Calculated properties

Task: estimate the HSE result for a PtLa₂BaO₅(100) slab [P4/mbm, no. 127] (La termination above 2 O, from the bulk band edges).
Answer: surface electron affinity 0.21 eV

Task: estimate the r²SCAN result for Al₂Cu₃Pd₄ [P-3m1, no. 164].
Answer: colour CIELAB (L*) 83, colour CIELAB (a*) 1, colour CIELAB (b*) 9 and colour CIELAB (C*) 9

Task: estimate the r²SCAN result for a Ga₇InAg₈Se₈S₈(010) slab [P1, no. 1].
Answer: surface energy 0.40 J/m²

Q: What does r²SCAN+D3(BJ)-ATM give for a Na₂K₃I₅(010) slab [Immm, no. 71] (10.3 Å film)?
A: The surface energy is 0.16 J/m².

Q: What does r²SCAN+SOC give for Zn₂Ni₄Mn₂C [I4/mmm, no. 139]?
A: The orbital moments (spins along a, Ni) is 0.023 μB and the orbital moments (spins along a, C) is 0.001 μB.

Q: What does r²SCAN+rVV10 give for In₆Se₇ [P2₁/m, no. 11]?
A: The free path beyond which half of the heat is carried at 300 K by the Boltzmann equation in r2SCAN is 4.2 nm and the share of the heat-carrying phonons' scattering that is by four-phonon collisions at 300 K by the Boltzmann equation in r2SCAN is 15.3 %.

Task: estimate the r²SCAN result for ZnCdMg₆O₈ [P4/mmm, no. 123].
Answer: vibrational free energy (50 K) 64 meV/atom, vibrational free energy (100 K) 63 meV/atom, vibrational free energy (200 K) 56 meV/atom, vibrational free energy (298 K) 42 meV/atom, vibrational free energy (600 K) -39 meV/atom and vibrational free energy (1000 K) -202 meV/atom

Q: What does HSE06+BSE give for stillwellite-type calcium borophosphate?
A: The refractive index at 589 nm with excitons is 1.683.

Q: What does r²SCAN give for the (110) surface of MgAu2O4 [C2221]?
A: The surface energy is 1.19 J/m².

Q: What does r²SCAN give for Ag₄TiHf [P4/mmm, no. 123]?
A: The resistivity times mean free path along worst axis is 48.2 ×10⁻¹⁶ Ω m² and the spin polarisation of current is 14 %.

Task: estimate the r²SCAN result for InCa₂O₃Cl [P4/nmm, no. 129].
Answer: lowest optical phonon at the zone centre (negative if imaginary) -153.6 cm⁻¹, mean electronic relative permittivity 3.586 and long-wavelength refractive index (mean over directions) 1.894

Task: estimate the r²SCAN result for a random alloy of Mn5Si1.5Ge1.5 [P63/mcm].
Answer: formation energy -0.28 eV per atom

Task: estimate the HSE result for TlRb₄F₅ [I4, no. 79].
Answer: calculated band gap 5.76 eV

Q: What does r²SCAN give for PtRhGe₂ [Pmn2₁, no. 31]?
A: The mean Bader charge (Rh) is -0.36 e, the mean Bader charge (Pt) is -0.72 e and the mean Bader charge (Ge) is 0.54 e.

Q: What does HSE give for Dy vacancy in NaDySe2 [R-3m] (remark: 4f levels left out)?
A: The transition level above valence band (-1/-3) is 1.06 eV and the transition level below conduction band (-1/-3) is 1.55 eV.

Q: What does r²SCAN give for GdLaO₂Cl₂ [P4mm, no. 99]?
A: The nearest neighbours (Gd–O) is 2.30 Å, the nearest neighbours (La–O) is 2.37 Å, the nearest neighbours (Gd–Cl) is 3.13 Å and the nearest neighbours (La–Cl) is 3.15 Å.